monoclinic ReSmCs₂N₄ [P2₁/m, no. 11] by r2SCAN meta-GGA => volume of the unit cell 351.4 Å³, number of atoms in the cell 16, volume per atom 21.96 Å³
alpha-Cr₂Ti by HISS => cell volume V (24 atoms) 307.4 Å³
tetragonal TlPd₂Pt [P4/mmm, no. 123] by GGA-PBEsol => conventional cell volume 64.84 Å³, number of atoms in the cell 4
zinc blende SnC by r2SCAN+rVV10 => unit cell volume 127.7 Å³, number of atoms in the cell 8
monoclinic V₃BaNS₄ [P2₁, no. 4] by HSE06 hybrid DFT => cell volume 378.4 Å³, number of atoms in the cell 18, volume per atom 21.02 Å³
orthorhombic AlPt₅ [Cmmm, no. 65] by HSE06 hybrid DFT => cell volume 177.6 Å³, number of atoms in the cell 12
tetragonal FeCuCl₄ [P4̄2c, no. 112] by r2SCAN meta-GGA => unit cell volume 296.9 Å³, number of atoms in the cell 12
cubic V₃TaC₄ [Pm3̄m, no. 221] by GGA-PBEsol => volume of the conventional unit cell 75.25 Å³, number of atoms in the cell 8, volume per atom 9.407 Å³
cubic GaPtNb₆ [Pm3̄, no. 200] by HISS+SOC => cell volume V 136.3 Å³, number of atoms in the cell 8, volume per atom 17.04 Å³
monoclinic VZrSnTe₆ [Cm, no. 8] by rVV10 => unit-cell volume 552.3 Å³, number of formula units Z 2, volume per atom 30.68 Å³
rhombohedral Al₂Fe₅C₃ [R3̄m, no. 166] by GGA-PBEsol => unit cell volume (hexagonal axes, 30 atoms) 298.9 Å³
Ge2Se3 [Cmc21] by r2SCAN+rVV10 => cell volume V 580.6 Å³, number of atoms in the cell 20
monoclinic Pb₂LiNaS₃ [Cm, no. 8] by GAM => unit-cell volume (14 atoms) 391.4 Å³
ScGaO3 [R32] by SevenNet-l3i5 (machine-learned potential) => unit-cell volume (hexagonal axes, 30 atoms) 330.5 Å³
hexagonal Sc₃RbS₄ [P6₃/mmc, no. 194] by r2SCAN meta-GGA => volume of the conventional unit cell (Z = 2) 332.6 Å³
orthorhombic FeMn₂Si [Pmmm, no. 47] by GGA-PBEsol (remark: doubtful) => unit cell volume 42.49 Å³, number of formula units Z 1
rhombohedral Cu₃K₂CsP₂ [R3̄m, no. 166] by r2SCAN meta-GGA => unit cell volume (hexagonal axes) 589.7 Å³, number of formula units Z 3
CuInSe2 [R3m] by GGA-PBEsol => unit cell volume (hexagonal axes, 12 atoms) 287.5 Å³
MgCdZnS3 [R3m] by r2SCAN+rVV10 => cell volume (hexagonal axes, 18 atoms) 400.5 Å³
rhombohedral VCd₃Cl₈ [R3̄m, no. 166] by r2SCAN+U+rVV10 => cell volume (hexagonal axes, 36 atoms) 864.7 Å³, volume per atom 24.02 Å³
tetragonal In₄Zr₅ [P4/mmm, no. 123] by r2SCAN meta-GGA => unit-cell volume 398.9 Å³, number of atoms in the cell 18, volume per atom 22.16 Å³
cubic CuPt₆Fe [Fm3̄m, no. 225] by r2SCAN meta-GGA => cell volume 465.3 Å³, number of formula units Z 4, volume per atom 14.54 Å³
rhombohedral BiInTe₂ [R3̄m, no. 166] by PET-MAD-S 1.6 (machine-learned potential) => unit-cell volume (hexagonal axes, Z = 3) 408.8 Å³
Zr6GeBi2 [P-62m] by r2SCAN meta-GGA => volume of the unit cell 204.2 Å³, number of atoms in the cell 9